Simulation summary

At the r2SCAN+U level, Ni₂CoMn₃(PO₄)₆ [P1, #1] shows an electron effective mass m_n* (density of states) of 4.3 m_e, an effective DOS N_c (T = 300 K) of 2.2e+20 per cm³, an energy separation to the next conduction band of the same spin of 0.03 eV, an energy separation to the opposite-spin conduction band minimum of 0.35 eV, an effective mass of a hole (m*_h) of 3.1 m_e and a m_h* (DOS) of 3.7 m_e. At the r2SCAN+rVV10 level, LaAgTeS [R-3m] shows an electron effective mass m_n* (density of states) of 2.8 m_e, an effective DOS N_c (T = 300 K) of 1.2e+20 per cm³, a CB1–CB2 separation of 0.51 eV, an effective mass of a hole (m*_h) of 1.2 m_e, a m_h* (DOS) of 2.9 m_e and an effective density of states in the valence band at 300 K of 1.2e+20 per cm³. At the DFT-r2SCAN level, KLa₂TaO₆ [C2/m, #12] shows an electron effective mass m_n* (density of states) of 3.9 m_e, an effective DOS N_c (T = 300 K) of 1.9e+20 per cm³, a CB1–CB2 separation of 0.60 eV, an effective mass of a hole (m*_h) of 5.5 m_e, a m_h* (DOS) of 12 m_e and an effective density of states in the valence band at 300 K of 1e+21 per cm³. According to DFT-r2SCAN, PbMgF4 [Cmc21] has an electron effective mass m_n* (density of states) of 1.3 m_e, an effective DOS N_c (T = 300 K) of 3.7e+19 per cm³, a CB1–CB2 separation of 0.00 eV, an effective mass of a hole (m*_h) of 5.8 m_e, a m_h* (DOS) of 15 m_e and an effective density of states in the valence band at 300 K of 1.4e+21 per cm³. At the r2SCAN+rVV10 level, C6H3ClF3NO [P21/c] shows an electron effective mass m_n* (density of states) of 17 m_e, an effective DOS N_c (T = 300 K) of 1.8e+21 per cm³, a CB1–CB2 separation of 0.00 eV, an effective mass of a hole (m*_h) of 25 m_e, a m_h* (DOS) of 12 m_e and an effective density of states in the valence band at 300 K of 1.1e+21 per cm³. At the r2SCAN+rVV10 level, Cs₂LiLaAt₆ [Fm3̄m, #225] shows an electron effective mass m_n* (density of states) of 30 m_e, an effective DOS N_c (T = 300 K) of 4.2e+21 per cm³, a CB1–CB2 separation of 0.04 eV, an effective mass of a hole (m*_h) of 1.1 m_e, a m_h* (DOS) of 4.3 m_e and an effective density of states in the valence band at 300 K of 2.2e+20 per cm³. At the r2SCAN+rVV10 level, KLiZn₂Br₆ [C2/c, #15] shows an electron effective mass m_n* (density of states) of 0.43 m_e, an effective DOS N_c (T = 300 K) of 7.1e+18 per cm³, a CB1–CB2 separation of 0.63 eV, an effective mass of a hole (m*_h) of 5.5 m_e, a m_h* (DOS) of 6.9 m_e and an effective density of states in the valence band at 300 K of 4.5e+20 per cm³. According to DFT-r2SCAN, Rb₂KScF₆ [P2₁/c, #14] has an electron effective mass m_n* (density of states) of 0.54 m_e, an effective DOS N_c (T = 300 K) of 9.9e+18 per cm³, a CB1–CB2 separation of 0.25 eV, a m_h* (DOS) of 43 m_e, an effective density of states in the valence band at 300 K of 7.1e+21 per cm³ and an energy separation between the two highest valence bands of 0.00 eV. At the DFT-r2SCAN level, Li₂SiSe₃ [Cmc2₁, #36] shows an electron effective mass m_n* (density of states) of 1.6 m_e, an effective DOS N_c (T = 300 K) of 5.1e+19 per cm³, a CB1–CB2 separation of 0.21 eV, an effective mass of a hole (m*_h) of 1.3 m_e, a m_h* (DOS) of 2.7 m_e and an effective density of states in the valence band at 300 K of 1.1e+20 per cm³. According to r2SCAN+rVV10, C₁₀H₁₁Br₃N₄NiO [P1̄, #2] has an electron effective mass m_n* (density of states) of 5.2 m_e, an effective DOS N_c (T = 300 K) of 3e+20 per cm³, an energy separation to the next conduction band of the same spin of 0.01 eV, an energy separation to the opposite-spin conduction band minimum of 0.01 eV, an effective mass of a hole (m*_h) of 9.7 m_e and a m_h* (DOS) of 4.4 m_e. According to r2SCAN+rVV10, TiBr4 [P21/c] has an electron effective mass m_n* (density of states) of 13 m_e, an effective DOS N_c (T = 300 K) of 1.2e+21 per cm³, a CB1–CB2 separation of 0.00 eV, an effective mass of a hole (m*_h) of 5.1 m_e, a m_h* (DOS) of 7.0 m_e and an effective density of states in the valence band at 300 K of 4.6e+20 per cm³. According to r2SCAN+rVV10, C₁₀H₁₁NO₂S [P1̄, #2] has an electron effective mass m_n* (density of states) of 2.3 m_e, an effective DOS N_c (T = 300 K) of 9e+19 per cm³, a CB1–CB2 separation of 0.07 eV, an effective mass of a hole (m*_h) of 5.2 m_e, a m_h* (DOS) of 6.0 m_e and an effective density of states in the valence band at 300 K of 3.7e+20 per cm³. According to r2SCAN+U, ZnFeSnO₄ [P4₁22, #91] has an electron effective mass m_n* (density of states) of 0.27 m_e, an effective DOS N_c (T = 300 K) of 3.6e+18 per cm³, an energy separation to the next conduction band of the same spin of 2.40 eV, a m_h* (DOS) of 24 m_e, an effective density of states in the valence band at 300 K of 3e+21 per cm³ and a ΔE to next VB (same spin) of 0.00 eV. According to r2SCAN+rVV10, Ba2Ag2SeS2 [C2/m] has an electron effective mass m_n* (density of states) of 0.36 m_e, an effective DOS N_c (T = 300 K) of 5.5e+18 per cm³, a CB1–CB2 separation of 1.52 eV, an effective mass of a hole (m*_h) of 0.92 m_e, a m_h* (DOS) of 1.2 m_e and an effective density of states in the valence band at 300 K of 3.5e+19 per cm³. At the DFT-r2SCAN level, SrSO4 [Pnma] shows an electron effective mass m_n* (density of states) of 0.50 m_e, an effective DOS N_c (T = 300 K) of 8.8e+18 per cm³, a CB1–CB2 separation of 0.65 eV, an effective mass of a hole (m*_h) of 5.5 m_e, a m_h* (DOS) of 11 m_e and an effective density of states in the valence band at 300 K of 9.2e+20 per cm³. According to DFT-r2SCAN, calcium carbodiimide (CaCN₂) [Pnma, #62] has an electron effective mass m_n* (density of states) of 1.7 m_e, an effective DOS N_c (T = 300 K) of 5.4e+19 per cm³, a CB1–CB2 separation of 0.00 eV, an effective mass of a hole (m*_h) of 1.4 m_e, a m_h* (DOS) of 3.4 m_e and an effective density of states in the valence band at 300 K of 1.6e+20 per cm³. According to DFT-r2SCAN, ThPaSbN₂ [I4mm, #107] has an electron effective mass m_n* (density of states) of 0.86 m_e, an effective DOS N_c (T = 300 K) of 2e+19 per cm³, a CB1–CB2 separation of 0.16 eV, an effective mass of a hole (m*_h) of 0.39 m_e, a m_h* (DOS) of 2.1 m_e and an effective density of states in the valence band at 300 K of 7.9e+19 per cm³. According to r2SCAN+rVV10, K₃Pb₂PaS₆ [C2/m, #12] has an electron effective mass m_n* (density of states) of 19 m_e, an effective DOS N_c (T = 300 K) of 2.1e+21 per cm³, a CB1–CB2 separation of 0.12 eV, an effective mass of a hole (m*_h) of 1.0 m_e, a m_h* (DOS) of 2.8 m_e and an effective density of states in the valence band at 300 K of 1.2e+20 per cm³. At the r2SCAN+rVV10 level, C₁₂H₁₂CuN₂O₂S [P1̄, #2] shows an electron effective mass m_n* (density of states) of 18 m_e, an effective DOS N_c (T = 300 K) of 1.9e+21 per cm³, an energy separation to the next conduction band of the same spin of 0.40 eV, an effective mass of a hole (m*_h) of 30 m_e, a m_h* (DOS) of 13 m_e and an effective density of states in the valence band at 300 K of 1.2e+21 per cm³. According to r2SCAN+rVV10, NdTeO₃Br [P4/nmm, #129] has an electron effective mass m_n* (density of states) of 0.36 m_e, an effective DOS N_c (T = 300 K) of 5.4e+18 per cm³, a CB1–CB2 separation of 0.53 eV, an effective mass of a hole (m*_h) of 1.6 m_e, a m_h* (DOS) of 6.7 m_e and an effective density of states in the valence band at 300 K of 4.4e+20 per cm³. According to DFT-r2SCAN, phoenicochroite (lead chromate oxide) has an electron effective mass m_n* (density of states) of 2.3 m_e, an effective DOS N_c (T = 300 K) of 8.7e+19 per cm³, a CB1–CB2 separation of 0.01 eV, an effective mass of a hole (m*_h) of 2.0 m_e, a m_h* (DOS) of 4.1 m_e and an effective density of states in the valence band at 300 K of 2.1e+20 per cm³. According to DFT-r2SCAN, SrAgScSe3 [Pnma] has an electron effective mass m_n* (density of states) of 2.0 m_e, an effective DOS N_c (T = 300 K) of 6.9e+19 per cm³, a CB1–CB2 separation of 0.00 eV, an effective mass of a hole (m*_h) of 0.64 m_e, a m_h* (DOS) of 0.80 m_e and an effective density of states in the valence band at 300 K of 1.8e+19 per cm³. According to DFT-r2SCAN, CuAlCr₄S₈ [F4̄3m, #216] has an electron effective mass m_n* (density of states) of 0.77 m_e, an effective DOS N_c (T = 300 K) of 1.7e+19 per cm³, an energy separation to the next conduction band of the same spin of 0.24 eV, an effective mass of a hole (m*_h) of 2.9 m_e, a m_h* (DOS) of 6.3 m_e and an effective density of states in the valence band at 300 K of 4e+20 per cm³. At the r2SCAN+rVV10 level, Th(HPO₃)₂ [P3̄m1, #164] shows an electron effective mass m_n* (density of states) of 6.0 m_e, an effective DOS N_c (T = 300 K) of 3.7e+20 per cm³, a CB1–CB2 separation of 0.09 eV, an effective mass of a hole (m*_h) of 2.9 m_e, a m_h* (DOS) of 2.9 m_e and an effective density of states in the valence band at 300 K of 1.3e+20 per cm³.